DFT results

r2SCAN+rVV10 run on La2AcCd (space group P4/mmm) finished: cell volume (4 atoms) = 134.4 Å³
HSE06 run on Al2SeS2 (space group Cc) finished: cell volume V = 463.9 Å³, number of formula units Z = 4, volume per atom = 23.19 Å³
PBE run on Sn3PbSe4 (space group Pm-3m) finished: unit cell volume (8 atoms) = 226.1 Å³, volume per atom = 28.26 Å³
SG4 run on WNiGa (space group Cmmm) finished: conventional cell volume (12 atoms) = 160.9 Å³, volume per atom = 13.41 Å³
r2SCAN run on CsPbGaCl6 (space group P312) finished: volume of the conventional unit cell = 318.2 Å³, number of atoms in the cell = 9
PBE run on ZrSi2N4 (space group P21/m) finished: conventional cell volume = 176.7 Å³, number of formula units Z = 2, volume per atom = 12.62 Å³
r2SCAN run on L12 LaTl3 (space group Pm-3m) finished: volume of the unit cell (Z = 1) = 114.3 Å³, volume per atom = 28.57 Å³
r2SCAN+D3 run on lizardite (Mg3Si2O5(OH)4) (space group P31m) finished: unit cell volume (18 atoms) = 175.1 Å³, volume per atom = 9.730 Å³
PET-MAD-S 1.6 (machine-learned potential) run on β-cristobalite silicon dioxide (space group I-42d) finished: unit-cell volume = 179.5 Å³, number of formula units Z = 4
HSE06 run on BaCuGe3 (space group Fmm2) finished: volume of the unit cell (Z = 4) = 425.3 Å³
PET-OMAD-S (machine-learned potential) run on Ba2Ag4Sn3Bi (space group P-4m2) finished: unit cell volume (10 atoms) = 264.0 Å³, volume per atom = 26.40 Å³
r2SCAN run on Pd10ZnAg (space group C2/m) finished: unit cell volume = 359.1 Å³, number of atoms in the cell = 24